At the r2SCAN level, Pd₁₂V (space group #204) shows a unit cell volume of 395.7 Å³ and a number of atoms in the cell of 26.